Crystal  Space group  Theory  ρ × λ (worst axis) [×10⁻¹⁶ Ω m²]
Zn6GaAl5  Cmmm  r²SCAN  7.76